Within r2SCAN+rVV10 and r2SCAN, Cu2Ga2Te3S in C2 is found to have an αe of 0.115, an electron polaron binding energy Ep of 3.3 meV, an e⁻ polaron eff. mass of 0.11 m₀, a Fröhlich α (holes) of 0.216, an Eb (hole polaron) of 6.3 meV and an average LO phonon energy of 29 meV.

Within r2SCAN meta-GGA, AgPO4 in C2/c, #15 is found to have an αe of 1.96, an electron polaron binding energy Ep of 162 meV, a Fröhlich α (holes) of 2.13 and an average LO phonon energy of 80 meV.